Task: estimate the BSE on r2SCAN result for Al$_4$O$_8$Ti in C2/m (element: O, site: O4).
Answer: BSE depth of the lowest-energy O K-edge XAS peak below the CBM 1.6 eV and X-ray linear dichroism (XLD) at the oxygen K edge 2.12 Mb